DFT results

We ran r²SCAN on YPd6Zn5 [Cmmm] and found that its 400–700 nm absorption cross section per volume of a sphere in water in the small-particle limit is 19 μm²/μm³ and its 700–1350 nm absorption cross section per volume of a sphere in water in the small-particle limit is 4.8 μm²/μm³.